Computed values

Calculations on Ag2 O5 Zn2 (space group P1) with r2SCAN meta-GGA yield a cell volume of 852.4 Å³ and a number of atoms in the cell of 63.